DFT results

amorphous Sc49Zr30Hf21 oxide | r2SCAN (remark: a learned potential made the glass) | total dielectric constant (electronic + ionic) 21.2
a-In0.59Sn0.24Ge0.17Ox | r2SCAN (remark: a learned potential made the glass) | total dielectric constant (electronic + ionic) 14.771
a-Hf0.57Ta0.43Ox | r2SCAN (remark: a learned potential made the glass) | total dielectric constant (electronic + ionic) 16.618
amorphous Sn42Mg30Zr20Zn8 oxide | r2SCAN (remark: a learned potential made the glass) | total dielectric constant (electronic + ionic) 14.492
amorphous Si55Al40Ti5 oxide | r2SCAN (remark: a learned potential made the glass) | total dielectric constant (electronic + ionic) 5.271
amorphous indium tin oxide (Sn/(In+Sn) = 0.4) | r2SCAN (remark: a learned potential made the glass) | total dielectric constant (electronic + ionic) 16.100